Simulation summary

With DFT-r2SCAN, we obtain for CaAgSi (P-6m2) a distance to the convex hull of 22 meV per atom, a cohesion energy of 3.63 eV/atom, a density of states at the Fermi energy of 0.15 per eV per atom, a bare electronic specific heat coefficient γ of 1.05 mJ/(mol K²) and a volumetric mass density of 4.63 g/cm^3.

With DFT-r2SCAN, we obtain for Cu2AgAl2 intermetallic (#127) a distance to the convex hull of 100 meV per atom, a cohesion energy of 3.66 eV/atom, a density of states at the Fermi energy of 0.22 per eV per atom, a bare electronic specific heat coefficient γ of 2.55 mJ/(mol K²) and a volumetric mass density of 6.77 g/cm^3.

With DFT-r2SCAN, we obtain for Ba2Pt6ZnSn intermetallic (#12) a distance to the convex hull of 80 meV per atom, a cohesion energy of 4.98 eV/atom, a density of states at the Fermi energy of 0.27 per eV per atom, a bare electronic specific heat coefficient γ of 6.5 mJ/(mol K²), a volumetric mass density of 11.8 g/cm^3 and a formation enthalpy with spin-orbit coupling of -0.643 eV/atom.

With DFT-r2SCAN, we obtain for Mg3Zr2Pt2 intermetallic (#166) a distance to the convex hull of 5 meV per atom, a cohesion energy of 4.72 eV/atom, a density of states at the Fermi energy of 0.50 per eV per atom, a bare electronic specific heat coefficient γ of 8.26 mJ/(mol K²), a volumetric mass density of 7.75 g/cm^3 and a formation enthalpy with spin-orbit coupling of -0.736 eV/atom.

With DFT-r2SCAN, we obtain for Ba3Sr5Cu6Co2O24 (#8) a distance to the convex hull of 142 meV per atom, a cohesion energy of 4.52 eV/atom, a density of states at the Fermi energy of 0.36 per eV per atom, a bare electronic specific heat coefficient γ of 34.4 mJ/(mol K²) and a volumetric mass density of 6.12 g/cm^3.

With DFT-r2SCAN, we obtain for CaScZn10 intermetallic (#47) a distance to the convex hull of 14 meV per atom, a cohesion energy of 2.00 eV/atom, a density of states at the Fermi energy of 0.32 per eV per atom, a bare electronic specific heat coefficient γ of 9.1 mJ/(mol K²) and a volumetric mass density of 6.28 g/cm^3.

Calculations on Sc5TiGa6 intermetallic (#12) with DFT-r2SCAN yield a distance to the convex hull of 52 meV per atom, a cohesion energy of 4.09 eV/atom, a density of states at the Fermi energy of 0.47 per eV per atom, a bare electronic specific heat coefficient γ of 13.2 mJ/(mol K²) and a volumetric mass density of 5.28 g/cm^3.

With DFT-r2SCAN, we obtain for YNi2Al intermetallic (#59) a distance to the convex hull of 37 meV per atom, a cohesion energy of 4.78 eV/atom, a density of states at the Fermi energy of 0.61 per eV per atom, a bare electronic specific heat coefficient γ of 5.76 mJ/(mol K²) and a volumetric mass density of 5.80 g/cm^3.

Calculations on AcSiBr (#166) with r2SCAN+rVV10 yield a distance to the convex hull of 38 meV per atom, a cohesion energy of 4.79 eV/atom, a density of states at the Fermi energy of 0.31 per eV per atom, a bare electronic specific heat coefficient γ of 2.16 mJ/(mol K²), a volumetric mass density of 6.19 g/cm^3 and a formation enthalpy with spin-orbit coupling of -1.408 eV/atom.

Calculations on HoRh3B (Pm-3m) with DFT-r2SCAN yield a distance to the convex hull of 0.0 meV per atom, a density of states at the Fermi energy of 0.62 per eV per atom, a bare electronic specific heat coefficient γ of 7.25 mJ/(mol K²), a volumetric mass density of 11.18 g/cm^3 and a non-4f contribution to the total magnetic moment of 0.50 μB per formula unit.

With DFT-r2SCAN, we obtain for the strontium palladium indium antimonide Sr2Pd4InSb3 (#115) a distance to the convex hull of 5 meV per atom, a cohesion energy of 3.83 eV/atom, a density of states at the Fermi energy of 0.52 per eV per atom, a bare electronic specific heat coefficient γ of 12.2 mJ/(mol K²), a volumetric mass density of 7.74 g/cm^3 and a formation enthalpy with spin-orbit coupling of -0.823 eV/atom.

Calculations on La2CrAl3 intermetallic (#166) with DFT-r2SCAN yield a distance to the convex hull of 29 meV per atom, a cohesion energy of 4.08 eV/atom, a density of states at the Fermi energy of 0.50 per eV per atom, a bare electronic specific heat coefficient γ of 7.14 mJ/(mol K²) and a volumetric mass density of 5.05 g/cm^3.